First-principles data

1. tetragonal ordered Sr0.5Ca0.5O (I41/amd): r2SCAN+rVV10 unit-cell volume (16 atoms) 245.6 Å³
2. trigonal Sn2GeSbAs (P-3m1): r2SCAN unit-cell volume 310.0 Å³, number of formula units Z 2